Simulation summary

Task: estimate the r2SCAN, with independent particles result for B1 Ru2 Sr1 Zn2 (P4/mmm, #123).
Answer: film extinction coefficient at 248 nm 1.44 and Re(ñ) of the film at 248 nm 1.62